DFT results

| Formula | Space group | Case | observed | Functional | Remark | Result |
|---|---|---|---|---|---|---|
| monoclinic AgInSe3Zn | Cm, monoclinic | - | - | r²SCAN+rVV10 | - | net spin moment 0.00 μ_B/atom |
| MnAu2 | I4/mmm | - | saturation moment per atom = 1.13 μB (tetragonal, in a saturating field, field-induced ferromagnetic state, fields up to 300 kOe, pulsed-field magnetization) | HISS | - | net spin moment 1.48 μ_B/atom |
| orthorhombic PdPt5Y2 | Pbam, orthorhombic | - | - | r²SCAN | - | maximum ρλ over the transport axes 15.6 ×10⁻¹⁶ Ω m² |
| monoclinic GeSbTe3 | P2_1/m, monoclinic | - | - | SCAN+rVV10 | doubtful | electronic DOS in a window of about ±0.2 eV centered on the Fermi energy 0.558 states/eV per atom |
| triclinic C10H16O4S2 | P-1, triclinic | - | - | r²SCAN+rVV10 | - | C44 9.0 GPa; C55 10.8 GPa; C66 6.8 GPa; C14 -1.6 GPa; C15 1.1 GPa; C16 0.6 GPa |
| (01-12)-oriented rhombohedral Ba3In4O9 surface | R32, rhombohedral | terminated by a half-occupied layer of BaO, with O beneath, from the bulk band edges | - | r²SCAN | - | surface EA 2.18 eV |
| monoclinic Cu2F6H3 | C2/c, monoclinic | - | - | r²SCAN | - | E_hull 62 meV/atom; cohesive energy (E_coh) 3.41 eV atom⁻¹; crystallographic density Dx 3.16 g/cc |
| monoclinic AsHRb2Sn | P2_1/m, monoclinic | - | - | r²SCAN+rVV10 shifted to the HSE06 gap | - | theoretical offset of the absorption onset above the band gap 0.09 eV; E_onset (direct absorption, α = 10/μm) 2.44 eV; direct optical absorption coefficient α at λ = 589 nm 3.6 per μm; limiting efficiency of a 0.5-micrometre-thick solar cell based on the direct absorption spectrum 27.2 % |
| BiCu2O4 | I41/a | (110) surface, ending in half a plane of Bi over O | - | r²SCAN | - | γ_surf 0.89 J/m² |
| orthorhombic InMgZnZr | Pmmm, orthorhombic | - | - | r²SCAN | - | C44 65.1 GPa; C55 65.3 GPa; C66 75.3 GPa |
| orthorhombic CrO3Si | Pmma, orthorhombic | 120° spin-spiral state | - | optB86b-vdW+U | - | maximum spin magnetic moment on a single atom 3.704 μB; energy relative to the ferromagnetically initialized state -38.81 meV per Cr atom |
| monoclinic LiMoO7P2 | P2_1, monoclinic | - | - | r²SCAN+U | - | E_hull 0.0 meV/atom; crystallographic density Dx 3.32 g/cc |